Computed values

Within HSE06+D3(BJ), C10H10F4N2Pt (space group No. 12) is found to have a conventional cell volume of 523.4 Å³, a number of formula units Z of 2 and a volume per atom of 9.692 Å³.
Within PBE+D3(BJ), W2S3Se (space group Cm) is found to have a unit cell volume (12 atoms) of 215.5 Å³.
Ni5GeSn (space group No. 123) was studied in HSE06, where its unit cell volume equals 90.48 Å³, its number of atoms in the cell equals 7 and its volume per atom equals 12.93 Å³.
SrCaSTe (space group R3m) was studied in rVV10, where its unit-cell volume (hexagonal axes) equals 360.9 Å³, its number of atoms in the cell equals 12 and its volume per atom equals 30.08 Å³.
Within r²SCAN+U+rVV10, Ni3LiNa2O6 (space group No. 2) is found to have a volume of the conventional unit cell (Z = 1) of 111.6 Å³.
Ti4ScHf3Sb4 (space group No. 107) was studied in r2SCAN, where its unit cell volume equals 485.2 Å³ and its number of atoms in the cell equals 24.
Within r2SCAN, benitoite-type TiBaSi3O9 is found to have a conventional cell volume of 375.5 Å³ and a number of atoms in the cell of 28.
Within MS2, LiMgAs (space group F-43m) is found to have a cell volume of 233.5 Å³ and a number of atoms in the cell of 12.
GaInZn4O7 (space group No. 194) was studied in SevenNet-l3i5 (machine-learned potential), where its unit cell volume equals 320.2 Å³, its number of formula units Z equals 2 and its volume per atom equals 12.31 Å³.
Within r²SCAN+rVV10, GeIr2O7 (space group C2221) is found to have a cell volume V (40 atoms) of 405.2 Å³ and a volume per atom of 10.13 Å³.
Within PBEsol, L12 CuPt3 (space group Pm-3m) is found to have a cell volume V of 56.70 Å³ and a number of atoms in the cell of 4.
Within r2SCAN, VSe (space group No. 194) (remark: not the ground state) is found to have a cell volume of 77.06 Å³, a number of atoms in the cell of 4 and a volume per atom of 19.26 Å³.
Within r2SCAN, RuRaO3 (space group No. 221) is found to have a cell volume V (5 atoms) of 67.60 Å³.
Ag6NBr3 (space group Fm-3m) was studied in PBEsol, where its volume of the unit cell equals 852.7 Å³ and its number of formula units Z equals 4.
BiPb (space group No. 123) was studied in PBEsol, where its unit cell volume (Z = 1) equals 60.82 Å³.
Pb5SnS6 (space group No. 10) was studied in PET-OMat-S (machine-learned potential), where its volume of the conventional unit cell equals 320.3 Å³ and its number of formula units Z equals 1.
Within HISS+SOC, AgVSi2 (space group No. 123) is found to have a cell volume of 57.98 Å³, a number of atoms in the cell of 4 and a volume per atom of 14.49 Å³.
Within r2SCAN, ZnCuPt2 (space group No. 139) is found to have a unit cell volume (Z = 2) of 110.3 Å³.
C8H6N2O2S4 (space group No. 2) was studied in r²SCAN+rVV10, where its unit cell volume (22 atoms) equals 265.1 Å³.
ZnGa2Se4 (space group Pmm2) was studied in r2SCAN, where its unit cell volume (7 atoms) equals 171.3 Å³.
Within revPBE, ZrTiN2 (space group R-3m) is found to have a cell volume (hexagonal axes, 12 atoms) of 132.8 Å³.
Within HSEsol, TiHf3Pb4O12 (space group No. 6) is found to have a volume of the conventional unit cell of 272.0 Å³ and a number of formula units Z of 1.
Hf5Mn4Cu (space group P4/mmm) was studied in HISS (remark: doubtful: it relaxed to a cell whose proportions differ from the given one's by over 8%), where its cell volume (Z = 1) equals 179.2 Å³.
Within LDA, WSnSe4 (space group No. 10) is found to have a unit cell volume of 137.3 Å³, a number of atoms in the cell of 6 and a volume per atom of 22.88 Å³.
NiIrGe2 (space group No. 11) was studied in vdW-DF-cx, where its unit cell volume equals 118.6 Å³, its number of formula units Z equals 2 and its volume per atom equals 14.82 Å³.
Within r²SCAN+U, VNbO4 (space group No. 113) is found to have a cell volume V (12 atoms) of 133.0 Å³.
Within PBEsol+D3(BJ), Zn4SSe2Te (space group R3m) is found to have a volume of the unit cell (hexagonal axes) of 546.3 Å³ and a number of formula units Z of 3.
Within PBEsol, Ru2Si (space group P-62m) is found to have a unit-cell volume (9 atoms) of 119.2 Å³.
Within HSE06, Tl3SbAs2Te6 (space group No. 12) is found to have a unit cell volume (24 atoms) of 760.7 Å³ and a volume per atom of 31.70 Å³.
GaInSe2 (space group No. 164) was studied in r²SCAN+rVV10, where its unit cell volume equals 216.1 Å³, its number of formula units Z equals 2 and its volume per atom equals 27.02 Å³.
Within r2SCAN, Rh3WTi4 (space group No. 123) is found to have a volume of the conventional unit cell (Z = 1) of 120.5 Å³ and a volume per atom of 15.06 Å³.
Within LDA, Mg2Rh (space group C2/c) is found to have a cell volume of 189.8 Å³, a number of atoms in the cell of 12 and a volume per atom of 15.82 Å³.